Compound, Space group, Case, Method, Remark, Stable charge state for all Fermi levels in the gap [e]
zinc-blende GaAs, F-43m, C on As's site, hybrid DFT (HSE06), shallow levels aren't counted, -1